Simulation summary

At the PBE+D3(BJ) level, rhombohedral In2SeS in R3m shows a cell volume (hexagonal axes) of 665.4 Å³, a number of atoms in the cell of 24 and a volume per atom of 27.73 Å³.
At the DFT (PBEsol) level, rhombohedral Au2Sc2C in R-3m shows a cell volume (hexagonal axes) of 248.7 Å³ and a number of formula units Z of 3.
According to AM05, orthorhombic InI in Cmcm has a cell volume of 288.3 Å³ and a number of formula units Z of 4.
At the HSE06 hybrid DFT level, monoclinic Zn2Ge2SbAs3 in C2 shows a cell volume of 384.1 Å³ and a number of formula units Z of 2.
According to GAM, tetragonal BiIn4Sb2Se in I-42m has a cell volume of 637.2 Å³ and a number of formula units Z of 2.
At the r²SCAN+rVV10 level, monoclinic O2H5Br in C2/m shows a cell volume (Z = 2) of 168.0 Å³ and a volume per atom of 10.50 Å³.
According to r²SCAN+D3(BJ)-ATM, Cs2Au2ZnHgTe4 in C222 has a cell volume of 714.5 Å³ and a number of formula units Z of 2.
According to DFT (PBEsol), CoCu3Al4 in P3m1 has a cell volume of 106.2 Å³ and a number of atoms in the cell of 8.
According to LAK, tetragonal PbAl in P4/mmm has a cell volume (2 atoms) of 52.58 Å³.
According to revPBE, monoclinic Cs2N2O3S3 in Pm has a cell volume of 269.8 Å³, a number of formula units Z of 1 and a volume per atom of 26.98 Å³.
At the r2SCAN meta-GGA level, monoclinic CuIr3Hf4 in Pm shows a cell volume of 141.3 Å³, a number of formula units Z of 1 and a volume per atom of 17.66 Å³.
At the r²SCAN+D4 level, trigonal Bi2SbTe3 in P-3m1 shows a cell volume of 414.1 Å³, a number of formula units Z of 2 and a volume per atom of 34.51 Å³.
At the r2SCAN meta-GGA level, KB2H7 in C2 shows a cell volume (Z = 2) of 227.6 Å³.
According to PET-OMat-S (machine-learned potential), orthorhombic TiZr2Ge6 in C222 has a cell volume of 319.2 Å³ and a number of atoms in the cell of 18.
According to DFT (PBEsol), orthorhombic Au3Tm in Pmmn has a cell volume of 148.6 Å³ and a number of atoms in the cell of 8.
According to WC, cubic GaIrTiZn in F-43m has a cell volume of 228.2 Å³, a number of formula units Z of 4 and a volume per atom of 14.26 Å³.